First-principles data

| crystal | space group | method | result | expt. |
|---|---|---|---|---|
| tetragonal Sr₄GaBi₄ | P4₂/nmc, no. 137 | r2SCAN+rVV10 | shear modulus μ 14.1 GPa; E 37.2 GPa; negative ratio of transverse to axial strain 0.32; crystallographic density Dx 6.41 g/cm3; incompressibility K 34.1 GPa; universal elastic anisotropy index 1.7 | - |
| tetragonal ZrPdPtAu | I-4m2, no. 119 | r2SCAN meta-GGA | shear modulus μ 77.0 GPa; E 204 GPa; negative ratio of transverse to axial strain 0.33; crystallographic density Dx 14.6 g/cm3; incompressibility K 195 GPa; universal elastic anisotropy index 0.45 | - |
| monoclinic Hf₄Ta₅C₆ | Cm, no. 8 | GGA-PBEsol | shear modulus μ 157 GPa; E 388 GPa | - |
| NdNi2Al3 | P6/mmm | r2SCAN meta-GGA | shear modulus μ 72.4 GPa; E 180 GPa; negative ratio of transverse to axial strain 0.24; crystallographic density Dx 5.81 g/cm3; incompressibility K 117 GPa; universal elastic anisotropy index 0.06 | - |
| rhombohedral Ta₂O₃(SeO₄)₂ | R-3m, no. 166 | r2SCAN+rVV10 | shear modulus μ 44.9 GPa; E 110 GPa; negative ratio of transverse to axial strain 0.22; crystallographic density Dx 5.43 g/cm3; incompressibility K 51.1 GPa; universal elastic anisotropy index 1.9 | - |
| CaZr4Pd5 | P4/mmm | r2SCAN meta-GGA | shear modulus μ 29.5 GPa; E 80.9 GPa; negative ratio of transverse to axial strain 0.37; crystallographic density Dx 7.98 g/cm3; incompressibility K 107 GPa; universal elastic anisotropy index 0.19 | - |
| monoclinic SrRu₃O₉ | P2₁/m, no. 11 | r2SCAN meta-GGA | shear modulus μ 85 GPa; E 209 GPa | - |
| Ba4Ir3O10 | Cmce | r2SCAN meta-GGA | shear modulus μ 48 GPa; E 126 GPa | - |
| orthorhombic La₃Au₄Si₄ | Immm, no. 71 | r2SCAN meta-GGA | shear modulus μ 55.6 GPa; E 142 GPa; negative ratio of transverse to axial strain 0.27; crystallographic density Dx 9.20 g/cm3; incompressibility K 103 GPa; universal elastic anisotropy index 0.13 | - |
| Ca2ZnSb2 | Cmc21 | r2SCAN+rVV10 | shear modulus μ 24.8 GPa; E 61.6 GPa; negative ratio of transverse to axial strain 0.24; crystallographic density Dx 4.66 g/cm3; incompressibility K 35.3 GPa; universal elastic anisotropy index 1.5 | - |
| trigonal Na₈Ta₉N₁₈ | P-31m, no. 162 | r2SCAN meta-GGA | shear modulus μ 85 GPa; E 211 GPa | - |
| cubic Co₂₁Ga₂B₆ | Fm-3m, no. 225 | r2SCAN meta-GGA | shear modulus μ 88.1 GPa; E 235 GPa; negative ratio of transverse to axial strain 0.34; crystallographic density Dx 8.53 g/cm3; incompressibility K 238 GPa; universal elastic anisotropy index 0.40 | - |
| tetragonal YOs₂Ge₂ | I4/mmm, no. 139 | r2SCAN meta-GGA | shear modulus μ 70 GPa; E 183 GPa | - |
| cubic Fe₂Pd | Fd-3m, no. 227 | r2SCAN meta-GGA | shear modulus μ 86 GPa; E 222 GPa | - |
| orthorhombic Ta₂S | Pbcm, no. 57 | r2SCAN meta-GGA | shear modulus μ 78 GPa; E 202 GPa | - |
| SrMn2C2 | I4/mmm | r2SCAN meta-GGA | shear modulus μ 65.3 GPa; E 166 GPa; negative ratio of transverse to axial strain 0.27; crystallographic density Dx 5.47 g/cm3; incompressibility K 117 GPa; universal elastic anisotropy index 2.4 | - |
| Rh3Pt5 | I-4m2 | r2SCAN meta-GGA | shear modulus μ 92.5 GPa; E 246 GPa; negative ratio of transverse to axial strain 0.33; crystallographic density Dx 18 g/cm3; incompressibility K 236 GPa; universal elastic anisotropy index 0.33 | - |
| Mg5Zn4O9 | C2/m | r2SCAN meta-GGA | shear modulus μ 97 GPa; E 247 GPa | - |
| Ir3Si | I4/mcm | r2SCAN meta-GGA | shear modulus μ 121 GPa; E 324 GPa | - |
| orthorhombic La₂Te | Pnma, no. 62 | r2SCAN meta-GGA | shear modulus μ 19 GPa; E 49 GPa | - |
| cubic VN | Fm-3m, no. 225 | GGA-PBEsol | shear modulus μ 174 GPa; E 447 GPa | shear modulus = 142 GPa (NaCl type), Young's modulus = 357 GPa (NaCl type) |
| tetragonal VBe₁₂ | I4/mmm, no. 139 | r2SCAN meta-GGA | shear modulus μ 155 GPa; E 334 GPa; negative ratio of transverse to axial strain 0.08; crystallographic density Dx 2.45 g/cm3; incompressibility K 132 GPa; universal elastic anisotropy index 0.09 | density = 2.39 g/cm³ (298 K) |
| trigonal Ni₁₆O₁₅(OH)₂ | P-3m1, no. 164 | r2SCAN+U+rVV10 | shear modulus μ 94 GPa; E 240 GPa | - |
| ZrCrPt6 | P4/mmm | r2SCAN meta-GGA | shear modulus μ 97.9 GPa; E 258 GPa; negative ratio of transverse to axial strain 0.32; crystallographic density Dx 17.5 g/cm3; incompressibility K 235 GPa; universal elastic anisotropy index 0.25 | - |
| KInP2S7 | C2 | r2SCAN meta-GGA | shear modulus μ 8.4 GPa; E 21.9 GPa; negative ratio of transverse to axial strain 0.31; crystallographic density Dx 2.59 g/cm3; incompressibility K 16.3 GPa; universal elastic anisotropy index 5.5 | KInP2S7 (phase not stated): density = 2.686 g/cm³ (single crystal, calculated from X-ray cell) |
| Ca3Ni7Ga2 | R-3m | r2SCAN meta-GGA | shear modulus μ 51.2 GPa; E 132 GPa; negative ratio of transverse to axial strain 0.29; crystallographic density Dx 6.20 g/cm3; incompressibility K 104 GPa; universal elastic anisotropy index 0.24 | - |
| Y2HfIr2In3 | Amm2 | r2SCAN meta-GGA | shear modulus μ 41.6 GPa; E 110 GPa; negative ratio of transverse to axial strain 0.32; crystallographic density Dx 10.3 g/cm3; incompressibility K 99.7 GPa; universal elastic anisotropy index 0.89 | - |
| tetragonal PdAl₅ | I4/mcm, no. 140 | r2SCAN meta-GGA | shear modulus μ 53.8 GPa; E 137 GPa; negative ratio of transverse to axial strain 0.27; crystallographic density Dx 3.98 g/cm3; incompressibility K 101 GPa; universal elastic anisotropy index 0.33 | - |
| triclinic Ag₆Mo₁₀O₃₃ | P-1, no. 2 | r2SCAN meta-GGA | shear modulus μ 17.2 GPa; E 47.3 GPa; negative ratio of transverse to axial strain 0.38; crystallographic density Dx 5.44 g/cm3; incompressibility K 58.9 GPa; universal elastic anisotropy index 4.8 | density = 5.26 g/cm³ (single crystal, X-ray density) |
| orthorhombic Sc₃MnPd₂ | Pmmm, no. 47 | r2SCAN meta-GGA | shear modulus μ 40.8 GPa; E 107 GPa; negative ratio of transverse to axial strain 0.31; crystallographic density Dx 6.13 g/cm3; incompressibility K 94.3 GPa; universal elastic anisotropy index 0.13 | - |
| Mn2Pd4GaSb | R-3m | r2SCAN meta-GGA | shear modulus μ 23.3 GPa; E 66.0 GPa; negative ratio of transverse to axial strain 0.42; crystallographic density Dx 9.63 g/cm3; incompressibility K 136 GPa; universal elastic anisotropy index 25 | - |
| monoclinic Zr₄GeTe₄ | C2/m, no. 12 | r2SCAN+rVV10 | shear modulus μ 39.5 GPa; E 96.4 GPa; negative ratio of transverse to axial strain 0.22; crystallographic density Dx 6.73 g/cm3; incompressibility K 57.4 GPa; universal elastic anisotropy index 0.80 | - |